Simulation summary

r2SCAN+U predicts that cavoite (CaV3O7) has an electron mass (along c) of 6.2 m_e and an electron mass (along b) of 17 m_e.

r2SCAN+U predicts that La8CoMn7O24 (Pm-3m, no. 221) has a magnetisation of 0.69 T and a spin polarisation at Fermi level of 100 %.

r2SCAN meta-GGA predicts that Fe2As3Se (Pm, no. 6) has a resistivity times mean free path along worst axis of 132 ×10⁻¹⁶ Ω m² and a spin polarisation of current of 5 %.

r2SCAN meta-GGA gives Ag3Pd (I4/mmm, no. 139) (on the lattice of Ag3Cu) a lowest optical phonon at the zone centre (negative if imaginary) of 128.6 cm⁻¹.

r2SCAN with HSE06's shift predicts that a-SbSe (atomic ratio Sb:Se = 50:50) (remark: a learned potential made the glass) has a refractive index at 1550 nm of 3.884.

PET-OMat-S (machine-learned potential) predicts that FeRh7 (I4/mmm, no. 139) has a shear modulus (Hill average) of 148.9 GPa, a Young's modulus (Hill average) of 357.3 GPa, an elastic constant C11 of 337.6 GPa, an elastic constant C12 of 129.7 GPa, an elastic constant C13 of 128.0 GPa and an elastic constant C33 of 341.8 GPa.

r2SCAN meta-GGA gives Np2O2Cl4F (Cmmm) a cohesive energy of 4.93 eV/atom, a density of 5.22 g/cm³ and a formation energy with spin-orbit coupling of -2.739 eV/atom.

r2SCAN meta-GGA gives HfZrCS (P63mc, no. 186) a plasma frequency of 3.35 eV, a rms Fermi velocity of 6.44 ×10⁵ m/s, a resistivity times mean free path of 29.9 ×10⁻¹⁶ Ω m², a lowest plasma frequency of 2.67 eV, a highest plasma frequency of 3.64 eV and a resistivity times mean free path along best axis of 25.5 ×10⁻¹⁶ Ω m².

r2SCAN with HSE06 band edges gives Cl on O's site in α-TeO2 (P41212) (in the growth that favours it most) a formation energy with Fermi level at valence band top (charge +1) of -0.64 eV, a formation energy with Fermi level at valence band top (charge 0) of 2.62 eV and a formation energy with Fermi level at valence band top (charge -1) of 5.46 eV.

r2SCAN meta-GGA predicts that La4Hf3O12 (P-1) has a mean Bader charge (La) of 2.14 e, a mean Bader charge (Hf) of 2.69 e and a mean Bader charge (O) of -1.39 e.

r2SCAN meta-GGA gives LaNbRuGe2 (I-4m2, no. 119) a states at the Fermi level of 0.66 per eV per atom.

r2SCAN+rVV10 gives UOI3 (C2/m, no. 12) a field gradient Vzz (O) of 0.64 ×10²¹ V/m², a field gradient's asymmetry (O) of 0.92, a quadrupole coupling size (O) of 0.396 MHz and a highest NQR line (O) of 0.106 MHz.

r2SCAN+rVV10 gives Rb2K2ZnAs2 (R-3m) a field gradient Vzz (Rb) of 6.80 ×10²¹ V/m², a field gradient's asymmetry (Rb) of 0.00, a quadrupole coupling size (Rb) of 21.9 MHz, a highest NQR line (Rb) of 11.0 MHz, a field gradient Vzz (K) of 0.06 ×10²¹ V/m² and a field gradient's asymmetry (K) of 0.00.

r2SCAN and r2SCAN+rVV10 gives BaSr2CaS4 (P2/m, no. 10) a static permittivity of 12.2.

a dielectric-dependent hybrid + SOC gives the interface of BiScO3 with SrSnO3, (001) orientation, at the in-plane lattice constant of BiScO3 (remark: this method failed a lab check: barrier for electrons) an electron barrier from the first layer into the second of -0.528 eV.

r2SCAN meta-GGA predicts that FrLiNd2O4 (Cmcm, no. 63) has a distance to the next valence band of 0.00 eV.

GGA-PBEsol predicts that YTiInAl (P4mm, no. 99) (on the lattice of YScInAl) has a density of states within about 0.2 eV of the Fermi level of 0.841 states/eV per atom, a mean Fermi velocity of 2.487 10⁵ m/s, a spin polarisation near the Fermi level of 23.29 % and a largest spin moment on one atom of 0.769 μB.

HSE06 + SOC predicts that free holes in vanadium dioxyfluoride (Pnma, no. 62) has a Seebeck coefficient at 300 K (doping 1e+18 per cm³) of 710 μV/K, a Seebeck coefficient at 300 K (doping 1e+19 per cm³) of 512 μV/K, a Seebeck coefficient at 300 K (doping 1e+20 per cm³) of 314 μV/K and a Seebeck coefficient at 300 K (doping 1e+21 per cm³) of 123 μV/K.

r2SCAN+rVV10 with HSE06 band edges gives Fm-3m KCl(110) deposited on P-4m2 InGaSb2(100) [zincblende (110)], coincidence cell 4 a valence offset (film less substrate) of -4.34 eV and a conduction offset (film less substrate) of 2.14 eV.

HSE06 + SOC gives conduction-band electrons in Ge2ON2 (Cmc21, no. 36) a Seebeck coefficient at 600 K (doping 1e+18 per cm³) of -440 μV/K, a Seebeck coefficient at 600 K (doping 1e+19 per cm³) of -248 μV/K and a Seebeck coefficient at 600 K (doping 1e+20 per cm³) of -90 μV/K.

r2SCAN meta-GGA predicts that CsCuTe2S2 (P212121) has a net moment of 0.00 μB/atom.

r2SCAN+rVV10 shifted to the HSE06 gap gives C10H16Li4N2O10 (P-1, no. 2) an onset of direct absorption at 1 per μm of 6.14 eV, a theoretical onset above band gap of 0.05 eV, an onset of direct absorption at 10 per μm of 7.54 eV, a direct absorption at 589 nm of 0.00 per μm and an efficiency of an ideal solar cell 0.5 μm thick by direct absorption of 0.0 %.

r2SCAN+rVV10 gives Hg2SnBr6 (P-1, no. 2) a nearest neighbours (Hg–Br) of 2.51 Å and a nearest neighbours (Sn–Br) of 2.93 Å.

r2SCAN+rVV10 gives amorphous zirconium hafnium lanthanum titanium oxide (Hf/(Zr+Hf+La+Ti) = 0.27, La/(Zr+Hf+La+Ti) = 0.23, Ti/(Zr+Hf+La+Ti) = 0.22) (remark: a learned potential made the glass; this method failed its lab check; its conductivities tend to be low) a Allen-Feldman thermal conductivity (100 K) of 0.415 W/(m K), a Allen-Feldman thermal conductivity (150 K) of 0.582 W/(m K), a Allen-Feldman thermal conductivity (200 K) of 0.707 W/(m K), a Allen-Feldman thermal conductivity (250 K) of 0.795 W/(m K), a Allen-Feldman thermal conductivity (400 K) of 0.936 W/(m K) and a Allen-Feldman thermal conductivity (500 K) of 0.979 W/(m K).

r2SCAN + SOC predicts that MnPd2Au (P4/mmm, no. 123) has an orbital moments (spins along c, Au) of 0.015 μB.

r2SCAN meta-GGA gives Ca2Ag3Al (P63/mmc) an interband ε2 (3 eV) of 4.5 and an interband ε2 (5 eV) of 4.8.

r2SCAN meta-GGA gives the (0001) facet of SrZn2N2 (P-3m1, no. 164) (outermost layer Zn, subsurface N) an outer atoms move out from slab middle (Zn) of -0.07 Å.

r2SCAN meta-GGA gives ZnPd2PtO6 (Cmmm, no. 65) an electrons per atom (filled shells, Zn 3d) of 9.9, a band centre from the Fermi level (filled shells, Zn 3d) of -5.83 eV, an electrons per atom (filled shells, Pd 4d) of 8.0, a band centre from the Fermi level (filled shells, Pd 4d) of -4.61 eV, an electrons per atom (filled shells, Pt 5d) of 8.0 and a band centre from the Fermi level (filled shells, Pt 5d) of -3.40 eV.

r2SCAN meta-GGA gives La2RuSi2 (C2/m) (remark: metallic, and in good metals electrons carry most of the heat) a Debye temperature of 285 K and a minimum lattice thermal conductivity of 0.63 W/(m K).

HSE06 hybrid DFT gives the (001) surface of BaRh2Si9 (C2/c) (ending in Si over 2 Si, from the bulk band edges) a surface electron affinity of 4.26 eV.

r2SCAN + SOC predicts that VPd14Pt (P4/mmm, no. 123) has a magnetic anisotropy energy of 0.46 meV per magnetic atom and a spin magnetisation of 0.09 T.

DD-RSH-CAM predicts that a native La interstitial in La4Al2O9 (P21/c, no. 14) has a transition level above valence band (+3/+2) of 5.32 eV, a transition level below conduction band (+3/+2) of 1.88 eV, a transition level above valence band (+2/+1) of 5.82 eV, a transition level below conduction band (+2/+1) of 1.39 eV, a transition level above valence band (+1/0) of 6.26 eV and a transition level below conduction band (+1/0) of 0.95 eV.